DFT-r2SCAN predicts that Hf2C in Fd-3m has an energy of formation of -0.8 eV per atom.
PET-OMat-S (machine-learned potential) gives Al2LaZn3 in P6/mmm a bulk modulus of 69 GPa.
DFT-r2SCAN predicts that MoTm2O6 in C2/c (remark: 4f levels left out) has an energy above hull of 0.0 meV/atom and a density of 8.03 g/cm³.
DFT-r2SCAN predicts that ScRu3Al2 in Cmmm has a log moment slope with log volume of 14.6 and a hydrostatic bulk modulus of 185 GPa.